DFT results

[r²SCAN] orthorhombic Na2GeO3 (Cmc2_1, #36) (remark: signs depend on the cell's orientation): Pockels coefficient r33 = -1.01 pm/V, Pockels coefficient r13 = -0.37 pm/V, Pockels coefficient r23 = -0.18 pm/V, Pockels coefficient r51 = -0.13 pm/V, Pockels coefficient r42 = 0.09 pm/V
[r²SCAN] rhombohedral La2P3 (R-3m, #166): volume-normalised absorption cross-section of a small spherical particle in water over 400–700 nm = 15 μm²/μm³, volume-normalised absorption cross-section of a small spherical particle in water over 700–1350 nm = 5.3 μm²/μm³
[r²SCAN] orthorhombic Mg2Ag4Sn (Immm, #71): shear modulus = 21.0 GPa, modulus of elasticity = 57.0 GPa, Poisson's ratio = 0.36, calculated density = 7.19 g cm⁻³, bulk modulus under hydrostatic loading = 64.7 GPa, universal elastic anisotropy index = 2.4
[rMS-RPBEl] hexagonal Zr3HfSb2As2 (P-6m2, #187): electronic DOS in a window of about ±0.4 eV centered on the Fermi energy = 0.298 states/eV per atom